HSE06 + SOC gives p-type carriers in monoclinic TiSe3 in P2_1/m, monoclinic a Seebeck coefficient (1e+19 cm⁻³ doping, 600 K) of 347 μV/K, a Seebeck coefficient (1e+20 cm⁻³ doping, 600 K) of 190 μV/K and a Seebeck coefficient (1e+21 cm⁻³ doping, 600 K) of 75 μV/K.